Computed values

Q: What does r2SCAN meta-GGA give for AlZn5Sr2 in Cmcm?
A: The R(450 nm) is 54 %, the R(550 nm) is 66 %, the R(633 nm) is 68 % and the R(650 nm) is 68 %.

Task: estimate the r2SCAN meta-GGA result for Au2Pd2V in I4/mmm.
Answer: R(450 nm) 54 %, R(550 nm) 64 %, R(633 nm) 64 % and R(650 nm) 64 %